DFT results

Within r²SCAN, orthorhombic BaTiS3 in Pnma, #62 is found to have a mean Bader charge (Ba) of 1.53 e, a mean Bader charge (Ti) of 1.88 e and a mean Bader charge (S) of -1.14 e. rhombohedral Sr3Ca5Te8 in R-3m, #166 was studied in r2SCAN+rVV10, where its mean Bader charge (Sr) equals 1.47 e, its mean Bader charge (Ca) equals 1.49 e and its mean Bader charge (Te) equals -1.48 e.